Simulation summary

crystal & symmetry & functional & result \\
\hline
GeS$_2$ (germanium disulfide) & P3$_1$21 & HSE06 & unit cell volume 212.3 Å³; number of atoms in the cell 9 \\
Cs3Na3As2 & R-3m & SevenNet-l3i5 (machine-learned potential) & volume of the unit cell (hexagonal axes) 993.8 Å³; number of atoms in the cell 24 \\
SrIn$_2$Ag & P4/mmm & PET-OMat-S (machine-learned potential) & volume of the unit cell 106.0 Å³; number of atoms in the cell 4 \\
HfTeH$_2$ & R3m & PET-MAD-S 1.6 (machine-learned potential) & volume of the conventional unit cell (hexagonal axes) 168.8 Å³; number of atoms in the cell 12; volume per atom 14.07 Å³ \\
TaIrSi & F$\bar{4}$3m & r2SCAN+rVV10 & volume of the conventional unit cell 205.9 Å³; number of atoms in the cell 12 \\
Ba$_2$Pt$_4$InSn$_3$ & P$\bar{4}$m2 & r2SCAN & unit cell volume 242.9 Å³; number of formula units Z 1 \\
In2HfO5 & Cmcm & PET-OMAD-S (machine-learned potential) & unit cell volume 455.2 Å³; number of atoms in the cell 32 \\
PuRh$_3$ & Pm$\bar{3}$m & MS-B86bl & unit cell volume 61.26 Å³; number of formula units Z 1 \\
MnP-type ZrTe & Pnma & PBEsol & unit cell volume (Z = 4) 190.1 Å³ \\
Mg10GeBi & C2 & AM05 & unit cell volume (Z = 2) 538.4 Å³ \\
TiPdPb & F-43m & HSE06 & unit-cell volume 243.2 Å³; number of atoms in the cell 12 \\
KZnCrO3 & R3m & r2SCAN & cell volume (hexagonal axes, Z = 3) 215.3 Å³ \\
PtCu$_3$Al$_4$ & P4/mmm & MACE-MPA-0 (machine-learned potential) & unit cell volume 109.0 Å³; number of atoms in the cell 8; volume per atom 13.62 Å³ \\
Sr(N$_3$)$_2$ (strontium azide) & Fddd & r2SCAN+rVV10 & conventional cell volume 815.4 Å³; number of formula units Z 8; volume per atom 14.56 Å³ \\
MgB$_{12}$C$_2$ & Imma & r2SCAN & unit cell volume (60 atoms) 435.0 Å³ \\
Fe$_3$Li & Pm$\bar{3}$m & PBEsol & cell volume V (4 atoms) 42.37 Å³; volume per atom 10.59 Å³ \\